We ran r²SCAN+rVV10 on ZnF2·2H2O in C2/m, #12 and found that its unit cell volume is 144.9 Å³ and its number of formula units Z is 2. When Sr2YSbO6 in R-3, #148 is calculated with HSE06, the unit cell volume (hexagonal axes, Z = 3) is 420.7 Å³ and the volume per atom is 14.02 Å³. When LaCuOS in P4/nmm, #129 is calculated with AM05, the unit cell volume (Z = 2) is 131.3 Å³. We ran PBEsol on HfCrAl6 in P4/mmm and found that its unit cell volume is 124.3 Å³ and its number of formula units Z is 1. When defect chalcopyrite ZnGa2Te4 in I-4, #82 is calculated with PET-OMAD-S (machine-learned potential), the unit cell volume is 413.4 Å³ and the number of formula units Z is 2. We ran PBEsol on Ca6Si2O in Fm-3m, #225 and found that its unit cell volume (Z = 4) is 848.4 Å³. We ran r²SCAN on Al2Au2Sn in P3m1 and found that its unit cell volume is 104.7 Å³ and its number of atoms in the cell is 5. When NaAlS2 in I-42d is calculated with PBEsol, the unit cell volume (Z = 4) is 355.8 Å³.